Computed values

Within DFT-r2SCAN, Ca2ZnGa3 (Cm) is found to have an elastic constant (C44) of 49.8 GPa, an elastic constant (C55) of 36.9 GPa, an elastic constant (C66) of 48.3 GPa, an elastic constant (C15) of 0.7 GPa, an elastic constant (C25) of 6.3 GPa and an elastic constant (C35) of 1.7 GPa.

Sc3Ni6Al2 (Im-3m) was studied in DFT-r2SCAN, where its elastic constant (C11) equals 189 GPa, its elastic constant (C12) equals 91.7 GPa and its elastic constant (C44) equals 89.8 GPa.

Sn4AuRh (P4/mmm) was studied in DFT-r2SCAN, where its elastic constant (C11) equals 123 GPa, its elastic constant (C12) equals 80.7 GPa, its elastic constant (C13) equals 74.0 GPa, its elastic constant (C33) equals 124 GPa, its elastic constant (C44) equals 23.2 GPa and its elastic constant (C66) equals 26.3 GPa.

Within DFT-r2SCAN, GaPt2Zr2Sb (I-42d) is found to have an elastic constant (C11) of 218 GPa, an elastic constant (C12) of 112 GPa, an elastic constant (C13) of 110 GPa, an elastic constant (C33) of 215 GPa, an elastic constant (C44) of 74.4 GPa and an elastic constant (C66) of 74.4 GPa.